According to r2SCAN+rVV10 with HSE06 band edges, Sr(Ag) in AgAlCd2Te4 (space group I-42m) has an ε(1+/0) − Ev of 1.81 eV and a donor ionization energy (1+/0) of 0.02 eV.

According to hybrid DFT (HSE06), V(O) in α-O5TiY2 (4c lattice site at (0.27, 0.25, 0.38) in reduced coordinates) (remark: further charges may be stable) has an ε(2+/1+) − Ev of 3.71 eV, an Ec − ε(2+/1+) of 1.48 eV, an ε(1+/0) − Ev of 3.90 eV and a donor ionization energy (1+/0) of 1.29 eV.

According to DFT (r2SCAN), a nearest-neighbor Mg(Ga)–Cu(Ga) pair in AsGa has an ε(1-/2-) − Ev of 0.31 eV and an ε(2-/3-) − Ev of 0.81 eV.

At the hybrid DFT (HSE06) level, Sc vacancy in ScWN3 (space group P21/m) shows an ε(3+/2+) − Ev of 1.35 eV and an Ec − ε(3+/2+) of 1.24 eV.

According to r2SCAN with HSE06 band edges, Li(Ca) in Ca2O3Sr (space group P-3m1) (remark: further charges may be stable) has an acceptor ionization energy (0/1-) of 0.99 eV and an Ec − ε(0/1-) of 4.01 eV.

At the hybrid DFT (HSE06) level, Sr(i) in O8SnSr6 (space group Fm-3m) (remark: further charges may be stable) shows an ε(2+/1+) − Ev of 3.82 eV, an Ec − ε(2+/1+) of 0.15 eV, an ε(1+/0) − Ev of 3.93 eV and a donor ionization energy (1+/0) of 0.04 eV.

According to r2SCAN with HSE06 band edges, Ge(P) in P14Sr3 (space group P21/c) (4e site (0.38, 0.71, 0.73)) has an ε(1+/1-) − Ev of 0.85 eV and an Ec − ε(1+/1-) of 1.69 eV.

At the DFT (r2SCAN) level, a nearest-neighbor Si(i)–As(Si) pair in Si shows an ε(3+/1+) − Ev of -0.03 eV.

At the DFT (r2SCAN) level, F on O's site next to Sb on Ge's site in rutile GeO2 (space group P42/mnm) shows an ε(2+/0) − Ev of 2.43 eV.

At the DFT (r2SCAN) level, N(i) in amorphous yttrium-oxygen (40 at.% Y and 60 at.% O) (average over sites) (remark: the same calculation in HSE06 failed its lab check; a learned potential made the glass) shows an ε(1+/0) − Ev of 1.22 eV, an acceptor ionization energy (0/1-) of 1.61 eV, an ε(1-/2-) − Ev of 2.51 eV, an ε(2-/3-) − Ev of 1.90 eV, an ε(1+/1-) − Ev of 1.42 eV and an ε(1-/3-) − Ev of 2.20 eV.

At the r2SCAN+rVV10 with HSE06 band edges level, Co on Nd's site in KNdS2 (space group R-3m) (remark: 4f levels left out) shows an ε(1+/0) − Ev of 0.85 eV, a donor ionization energy (1+/0) of 2.28 eV, an acceptor ionization energy (0/1-) of 0.98 eV, an Ec − ε(0/1-) of 2.15 eV, an ε(1-/2-) − Ev of 2.46 eV and an Ec − ε(1-/2-) of 0.67 eV.

At the r2SCAN with HSE06 band edges level, K(i) in KNaS (space group Pnma) shows an ε(1+/0) − Ev of 3.54 eV and a donor ionization energy (1+/0) of 0.07 eV.

At the DD-RSH-CAM level, Li(Ca) in ordered Ca3BiAs0.5P0.5 (space group P21/c) (4e site (0.14, 0.04, 0.25)) (remark: further charges may be stable) shows an acceptor ionization energy (0/1-) of 0.23 eV and an Ec − ε(0/1-) of 1.26 eV.

At the r2SCAN with HSE06 band edges level, O(i) in ordered Hf0.875Zr0.125O2 (space group P-1) shows an ε(2+/1+) − Ev of 0.53 eV, an Ec − ε(2+/1+) of 5.06 eV, an ε(1+/0) − Ev of 1.00 eV, a donor ionization energy (1+/0) of 4.59 eV, an ε(0/2-) − Ev of 2.26 eV and an Ec − ε(0/2-) of 3.32 eV.

At the hybrid DFT (HSE06) level, Ba(Sn) in Ba4O10Sn3 (space group I4/mmm) (site 2a: 0 0 0) (remark: further charges may be stable) shows an ε(1-/2-) − Ev of 1.15 eV and an Ec − ε(1-/2-) of 1.98 eV.

At the r2SCAN+rVV10 with HSE06 band edges level, F(Se) in Cd2HgSe3 (space group Cc) (site 4a: 0.37 0.42 0.12) shows an ε(1+/0) − Ev of 0.93 eV and a donor ionization energy (1+/0) of 0.01 eV.